With r²SCAN, we obtain for a gadolinium orthoaluminate(110) slab in Imma, orthorhombic (top layer a half layer of GdO, then O, from the bulk band edges) a surface ionization energy of 6.5 eV.

With EAM (force field), we obtain for Ti4Pt3Cu in Pmmm, orthorhombic a volume of 16 Å³ per atom.